DFT results

[DFT (PBEsol)] rhombohedral GeSn3 (R3m): conventional cell volume (hexagonal axes, 12 atoms) = 381.5 Å³, volume per atom = 31.79 Å³
[DFT (PBEsol)] Cd2SnGeO6 (R3): conventional cell volume (hexagonal axes) = 340.5 Å³, number of formula units Z = 3, volume per atom = 11.35 Å³
[revTPSS] monoclinic ZnB12O14(OH)10 (P21/c): conventional cell volume (94 atoms) = 866.7 Å³
[DFT (PBEsol)] CdSnP2 (P3m1): conventional cell volume (4 atoms) = 100.9 Å³
[r2SCAN meta-GGA] GdFe2B2 (I4/mmm): conventional cell volume = 125.1 Å³, number of formula units Z = 2
[SevenNet-l3i5 (machine-learned potential)] Ge4S3Se5 (C2): conventional cell volume = 669.6 Å³, number of atoms in the cell = 24
[DFT-LDA] face-centered cubic Ag: conventional cell volume (4 atoms) = 64.12 Å³
[MACE-MPA-0 (machine-learned potential)] rhombohedral Pb5S2Se2Te (R3m): conventional cell volume (hexagonal axes) = 900.0 Å³, number of formula units Z = 3
[PBE+D3(BJ)] rhombohedral SbB5N6 (R32): conventional cell volume (hexagonal axes, Z = 3) = 375.6 Å³
[HSE06 hybrid DFT] tetragonal BaSrWMoO8 (I-4): conventional cell volume = 381.1 Å³, number of atoms in the cell = 24
[r2SCAN meta-GGA] tetragonal LiCoP (P4/nmm): conventional cell volume = 78.42 Å³, number of formula units Z = 2
[DFT-LDA] hexagonal PtPd5 (P-6m2): conventional cell volume = 85.89 Å³, number of formula units Z = 1